Compound  Space group  Method  Result
Ca4PSbO  I4mm  DFT-PBEsol  volume of the conventional unit cell 324.7 Å³; number of atoms in the cell 14; volume per atom 23.20 Å³
CuBiNF  R3m  DFT (LDA)  volume of the conventional unit cell (hexagonal axes, Z = 3) 164.9 Å³
Cu4SSe4Sr4Te  No. 2  DFT-r2SCAN  conventional cell volume (14 atoms) 359.2 Å³
Au2PbSn3  No. 224  DFT-r2SCAN  unit-cell volume (12 atoms) 312.2 Å³; volume per atom 26.02 Å³
Z phase (CrNTa)  -  r2SCAN-L  cell volume (6 atoms) 66.66 Å³
BiH2Hf2  No. 164  rev-vdW-DF2  unit cell volume (Z = 1) 76.40 Å³; volume per atom 15.28 Å³
Cd3S2Se  No. 164  DFT-r2SCAN  unit-cell volume (Z = 1) 126.9 Å³
CuPt-ordered GaInSb2  No. 160  PET-OMat-S (machine-learned potential)  cell volume (hexagonal axes) 399.9 Å³; number of formula units Z 3; volume per atom 33.33 Å³
CuIrMgSc  No. 216  DFT-r2SCAN  cell volume 253.4 Å³; number of atoms in the cell 16
Nb2PdPtSi2  No. 31  DFT-PBEsol  cell volume (Z = 2) 178.6 Å³
Na2SnTeO6  P21/c  DFT-HSE06  volume of the unit cell (Z = 2) 227.6 Å³
tetragonal Si2Y  -  DFT-r2SCAN  cell volume (Z = 4) 230.2 Å³; volume per atom 19.18 Å³
O8PdSn3  No. 65  DFT-HSE06  unit cell volume 278.9 Å³; number of formula units Z 2; volume per atom 11.62 Å³
Zr2Ag  I4/mmm  optB88-vdW  conventional cell volume (Z = 2) 127.5 Å³
Cu2Mo  No. 139  DFT-r2SCAN  volume of the unit cell 77.16 Å³; number of formula units Z 2
brucite-type H2O2Zn  -  r2SCAN+D3(BJ)-ATM  volume of the conventional unit cell (5 atoms) 39.84 Å³; volume per atom 7.967 Å³
Ni2Al3  I4/mmm  TM  unit cell volume (10 atoms) 123.6 Å³
Al5NbPtRu5  No. 119  DFT-r2SCAN  unit-cell volume (Z = 2) 331.0 Å³
CsHS6  No. 2  r2SCAN+rVV10  cell volume (Z = 4) 781.4 Å³; volume per atom 24.42 Å³
S3TeZn4  No. 115  Stillinger-Weber (force field)  unit cell volume 176.9 Å³; number of formula units Z 1
W6Cu7  R-3m  EAM (force field)  volume of the conventional unit cell (hexagonal axes, Z = 3) 538.7 Å³; volume per atom 13.81 Å³
BeCs2SiTe4  No. 5  DFT-r2SCAN  conventional cell volume (Z = 2) 635.0 Å³
NbO3Sr  No. 166  optPBE-vdW  unit cell volume (hexagonal axes) 201.9 Å³; number of formula units Z 3
NaCuTeSe3  P21/m  r2SCAN+rVV10  unit cell volume 286.1 Å³; number of atoms in the cell 12; volume per atom 23.84 Å³
SSe3W2  No. 31  PET-OMAD-S+D3(BJ) (machine-learned potential)  volume of the conventional unit cell 219.2 Å³; number of atoms in the cell 12; volume per atom 18.27 Å³
HfNbSe6Ti  No. 146  HSE06+D3(BJ)  conventional cell volume (hexagonal axes) 570.7 Å³; number of atoms in the cell 27
ScGaO3  C2/m  DFT-PBEsol  cell volume V (20 atoms) 218.9 Å³
delta-NTa  No. 225  PBE+D3  cell volume 84.32 Å³; number of formula units Z 4
L12 Ni3Pd  -  MACE-MPA-0 (machine-learned potential)  volume of the conventional unit cell 48.50 Å³; number of atoms in the cell 4; volume per atom 12.13 Å³
Cl3CsV  No. 194  PET-OMat-S (machine-learned potential)  volume of the conventional unit cell 297.9 Å³; number of formula units Z 2
AlB2P3  No. 42  rev-vdW-DF2  volume of the conventional unit cell (24 atoms) 461.3 Å³
MnP-type IrSi  -  DFT-PBEsol  volume of the conventional unit cell (8 atoms) 111.9 Å³